DFT results

| compound | space group | method | result |
|---|---|---|---|
| orthorhombic InGaP2 | Pmn21 | DFT (r2SCAN) | unit cell volume 182.9 Å³; number of formula units Z 2 |
| tetragonal K3SeO4F | I4/mcm | DFT-LDA | volume of the unit cell 561.0 Å³; number of atoms in the cell 36 |
| tetragonal AgAuZnSiSe4 | I-4 | DFT (r2SCAN) | cell volume V 383.4 Å³; number of formula units Z 2 |
| orthorhombic Mn2Fe3In3 | Pmmm | DFT (r2SCAN) | conventional cell volume 128.4 Å³; number of formula units Z 1 |
| Cd2SSe | I41/amd | DFT (PBEsol) | volume of the unit cell 335.6 Å³; number of formula units Z 4 |
| SrAg2AlGe | Imm2 | DFT (PBEsol) | unit cell volume (10 atoms) 210.7 Å³ |
| cinnabar-type HgSe | P3121 | DFT (PBEsol) | unit cell volume (6 atoms) 152.4 Å³ |
| Pt4GeTe5 | R-3m | PET-OMat-S (machine-learned potential) | conventional cell volume (hexagonal axes, Z = 3) 676.2 Å³ |
| CaAl2Si2O7(OH)2·H2O | Cmcm | DFT (r2SCAN) | unit cell volume 674.9 Å³; number of formula units Z 4 |
| tetragonal HfTa2Al4 | I4/mmm | AM05 | unit cell volume 238.5 Å³; number of atoms in the cell 14 |
| tetragonal NaSr2 | I4/mmm | DFT (r2SCAN) | cell volume 300.2 Å³; number of formula units Z 2 |
| orthorhombic HfGa | Cmcm | DFT (r2SCAN) | unit cell volume 147.7 Å³; number of atoms in the cell 8 |
| cubic Ta6NiPt | Pm-3 | MS1 | cell volume (Z = 1) 131.6 Å³; volume per atom 16.45 Å³ |
| cubic ordered Ge0.75Sn0.25 | Fm-3m | DFT (r2SCAN) | conventional cell volume 330.8 Å³; number of atoms in the cell 16 |
| trigonal Cd2Mg2SSe3 | P3m1 | PET-OMAD-S (machine-learned potential) | cell volume V 210.0 Å³; number of atoms in the cell 8 |
| oxyapatite Sr10O(PO4)6 | - | DFT (r2SCAN) | conventional cell volume 603.1 Å³; number of formula units Z 1; volume per atom 14.71 Å³ |